Computed values

Sb$_2$O$_2$(SO$_4$) (P2$_1$2$_1$2) by r2SCAN+rVV10 => quadrupole coupling size (S) 2.04 MHz, highest NQR line (S) 1.10 MHz
Hf2TaVGe2 (Immm) by r2SCAN => quadrupole coupling size (Ta) 971 MHz, highest NQR line (Ta) 207 MHz, field gradient Vzz (V) -3.81 ×10²¹ V/m², field gradient's asymmetry (V) 0.28, quadrupole coupling size (V) 4.79 MHz, highest NQR line (V) 1.02 MHz